r²SCAN and r²SCAN+rVV10 run on ZnN2H4Te (P21) (remark: signs depend on the cell's orientation) finished: Pockels coefficient r52 = 0.05 pm/V, Pockels coefficient r43 = 0.04 pm/V
r²SCAN run on MgHgSi2P4 (I-4) (remark: signs depend on the cell's orientation) finished: Pockels coefficient r63 = 3.47 pm/V, Pockels coefficient r41 = 3.46 pm/V, Pockels coefficient r13 = -0.21 pm/V, Pockels coefficient r51 = -0.10 pm/V
r²SCAN and r²SCAN+rVV10 run on BaCaMgAsP (Cmc21) (remark: signs depend on the cell's orientation) finished: Pockels coefficient r33 = 4.71 pm/V, Pockels coefficient r13 = -1.19 pm/V, Pockels coefficient r42 = -1.08 pm/V, Pockels coefficient r23 = -0.89 pm/V, Pockels coefficient r51 = -0.18 pm/V
r²SCAN and r²SCAN+rVV10 run on CsDySiS4 (P212121) (remark: signs depend on the cell's orientation) finished: Pockels coefficient r52 = 0.70 pm/V, Pockels coefficient r63 = 0.30 pm/V, Pockels coefficient r41 = 0.26 pm/V
r²SCAN and r²SCAN+rVV10 run on Mg3Te2Se (Cc) (remark: signs depend on the cell's orientation) finished: Pockels coefficient r33 = 0.99 pm/V, Pockels coefficient r11 = -0.66 pm/V, Pockels coefficient r62 = 0.64 pm/V, Pockels coefficient r21 = 0.64 pm/V, Pockels coefficient r42 = -0.47 pm/V, Pockels coefficient r51 = -0.46 pm/V
r²SCAN run on KSi2BO6 (P212121) (remark: signs depend on the cell's orientation) finished: Pockels coefficient r52 = 0.26 pm/V, Pockels coefficient r41 = 0.24 pm/V, Pockels coefficient r63 = 0.11 pm/V
r²SCAN run on Ca4YO(BO3)3 (Cm) (remark: signs depend on the cell's orientation) finished: Pockels coefficient r62 = -1.43 pm/V, Pockels coefficient r33 = 1.12 pm/V, Pockels coefficient r21 = -1.05 pm/V, Pockels coefficient r31 = 1.02 pm/V, Pockels coefficient r42 = -0.97 pm/V, Pockels coefficient r11 = 0.93 pm/V
r²SCAN and r²SCAN+rVV10 run on MgZnSnSe4 (I-4) (remark: signs depend on the cell's orientation) finished: Pockels coefficient r41 = -5.00 pm/V, Pockels coefficient r63 = -4.39 pm/V, Pockels coefficient r51 = 1.11 pm/V, Pockels coefficient r13 = 1.04 pm/V
r²SCAN run on Bi6HfO8(PO4)2 (C2) (remark: signs depend on the cell's orientation) finished: Pockels coefficient r12 = 0.35 pm/V, Pockels coefficient r63 = -0.30 pm/V
r²SCAN run on SnGe4O9 (C2) (remark: signs depend on the cell's orientation) finished: Pockels coefficient r32 = -1.67 pm/V, Pockels coefficient r52 = -0.68 pm/V
r²SCAN run on La2Ag2O2TeSe (P4mm) (remark: signs depend on the cell's orientation) finished: Pockels coefficient r33 = 1.15 pm/V, Pockels coefficient r13 = -0.56 pm/V, Pockels coefficient r51 = 0.12 pm/V
r²SCAN run on Ba3SrSi8O8N8 (P1) (remark: signs depend on the cell's orientation) finished: Pockels coefficient r32 = 0.06 pm/V, Pockels coefficient r43 = -0.04 pm/V, Pockels coefficient r13 = 0.02 pm/V, Pockels coefficient r33 = 0.01 pm/V, Pockels coefficient r41 = -0.01 pm/V, Pockels coefficient r12 = 0.00 pm/V
r²SCAN run on Cu2InBS4 (I-4) (remark: signs depend on the cell's orientation) finished: Pockels coefficient r51 = 3.28 pm/V, Pockels coefficient r13 = 3.04 pm/V, Pockels coefficient r41 = 1.29 pm/V, Pockels coefficient r63 = 0.21 pm/V
r²SCAN run on Sr2VO3(PO4) (Cm) (remark: signs depend on the cell's orientation) finished: Pockels coefficient r11 = -6.22 pm/V, Pockels coefficient r13 = 1.98 pm/V, Pockels coefficient r51 = 1.16 pm/V, Pockels coefficient r62 = 0.55 pm/V, Pockels coefficient r53 = -0.22 pm/V, Pockels coefficient r31 = 0.21 pm/V
r²SCAN and r²SCAN+rVV10 run on Ag2CdSiTe3S (Cm) (remark: signs depend on the cell's orientation) finished: Pockels coefficient r42 = -5.27 pm/V, Pockels coefficient r11 = 5.26 pm/V, Pockels coefficient r23 = -4.93 pm/V, Pockels coefficient r13 = 4.22 pm/V, Pockels coefficient r51 = 3.63 pm/V, Pockels coefficient r31 = 2.77 pm/V
r²SCAN run on Ca4DyO(BO3)3 (Cm) (remark: signs depend on the cell's orientation) finished: Pockels coefficient r62 = -1.44 pm/V, Pockels coefficient r33 = 1.04 pm/V, Pockels coefficient r21 = -1.02 pm/V, Pockels coefficient r42 = -1.02 pm/V, Pockels coefficient r31 = 0.99 pm/V, Pockels coefficient r11 = 0.93 pm/V
r²SCAN and r²SCAN+rVV10 run on AgMgGaSe3 (Cm) (remark: signs depend on the cell's orientation) finished: Pockels coefficient r11 = 3.98 pm/V, Pockels coefficient r31 = -2.68 pm/V, Pockels coefficient r53 = -2.65 pm/V, Pockels coefficient r33 = -2.41 pm/V, Pockels coefficient r51 = -1.43 pm/V, Pockels coefficient r62 = 1.23 pm/V
r²SCAN run on BaAlSi5O2N7 (P1) (remark: signs depend on the cell's orientation) finished: Pockels coefficient r22 = 3.40 pm/V, Pockels coefficient r33 = -2.33 pm/V, Pockels coefficient r12 = -1.66 pm/V, Pockels coefficient r11 = 1.62 pm/V, Pockels coefficient r13 = 1.55 pm/V, Pockels coefficient r61 = -1.16 pm/V
r²SCAN and r²SCAN+rVV10 run on HgBeTe2 (Pmc21) (remark: signs depend on the cell's orientation) finished: Pockels coefficient r33 = -7.44 pm/V, Pockels coefficient r23 = 5.27 pm/V, Pockels coefficient r51 = 4.73 pm/V, Pockels coefficient r42 = 3.22 pm/V, Pockels coefficient r13 = 2.68 pm/V
r²SCAN run on NbO2F (Ima2) (remark: signs depend on the cell's orientation) finished: Pockels coefficient r33 = -62.3 pm/V, Pockels coefficient r51 = -26.7 pm/V, Pockels coefficient r23 = -22.7 pm/V, Pockels coefficient r13 = -10.8 pm/V, Pockels coefficient r42 = -8.50 pm/V
r²SCAN run on CaAg2TiS4 (I-42m) (remark: signs depend on the cell's orientation) finished: Pockels coefficient r41 = 6.24 pm/V, Pockels coefficient r63 = 5.71 pm/V
r²SCAN run on chalcopyrite GaAlAs2 (I-42d) (remark: signs depend on the cell's orientation) finished: Pockels coefficient r63 = -1.65 pm/V, Pockels coefficient r41 = -1.64 pm/V